Computed values

When In2Ga2SeS3 [Fmm2] is calculated with DFT (PBEsol) (remark: doubtful: the cell and its end members may not have kept one structure), the formation energy referenced to the I4/mcm phases of InGaSe₂ and InGaS₂ is 3.178 meV per atom.